Calculations on BiAl₂Se₄ [P4/nnc] with r²SCAN+rVV10, harmonic, at constant volume yield a molar heat capacity at constant volume at 298 K (harmonic, r²SCAN) of 160.3 J/(mol K).
Calculations on LaCo₂SiP [I4mm] with PBEsol+DMFT yield a coefficient of the T-linear term in the electronic heat capacity of 28.635 mJ/(mol K²).
With r2SCAN meta-GGA, we obtain for CrPd₂Si₃ [Pmc2₁] a distance to the convex hull of 90 meV per atom, a cohesion energy of 4.67 eV/atom, a total density of states (TDOS) at EF of 0.19 per eV per atom, an unenhanced Sommerfeld coefficient γ of 2.70 mJ/(mol K²) and a density of 7.06 g/cm^3.
Calculations on Sc₂NiAl [P4/mmm] with r2SCAN meta-GGA yield a distance to the convex hull of 44 meV per atom, a cohesion energy of 4.55 eV/atom, a total density of states (TDOS) at EF of 0.55 per eV per atom, an unenhanced Sommerfeld coefficient γ of 5.20 mJ/(mol K²) and a density of 4.16 g/cm^3.
With PBEsol+DMFT, we obtain for Nb₂PtCo₃ [R3̄m] a coefficient of the T-linear term in the electronic heat capacity of 31.788 mJ/(mol K²).
Calculations on Nb₃Au [P4/mmm] with PBEsol+DMFT yield a coefficient of the T-linear term in the electronic heat capacity of 9.184 mJ/(mol K²). When Nb3Au (A15, Pm-3n) is measured, the Sommerfeld coefficient is 22.84 mJ/(mol K²).
Calculations on La₂CoGeO₆ [P2₁/c] with r²SCAN+U yield a CV at 50 K of 33 J/(mol K), a CV at 100 K of 88 J/(mol K), a CV at 200 K of 164 J/(mol K), a CV at 298 K of 200 J/(mol K), a CV at 600 K of 235 J/(mol K) and a CV at 1000 K of 244 J/(mol K).
With r2SCAN meta-GGA, we obtain for Sr₈RhPdAu₂ [P2/m] a distance to the convex hull of 16 meV per atom, a cohesion energy of 3.01 eV/atom, a total density of states (TDOS) at EF of 0.62 per eV per atom, an unenhanced Sommerfeld coefficient γ of 17.5 mJ/(mol K²), a density of 4.58 g/cm^3 and an energy of formation including the spin-orbit interaction of -0.447 eV/atom.